First-principles data

According to r2SCAN, ordered K0.5Rb1.5PtH2 in P-4m2 (-0.8% uniaxial strain along [100]) has a lowest ω_opt(Γ) (< 0 if imaginary) of 34.38 1/cm, an average electronic part of the relative permittivity of 3.223 and a long-wavelength index of refraction (isotropic average) of 1.795.
At the r²SCAN + spin-orbit coupling level, Fe3NbTi2 in P4/mmm shows an orbital contribution to the Nb magnetic moment with spins oriented along the a axis of -0.013 Bohr magnetons.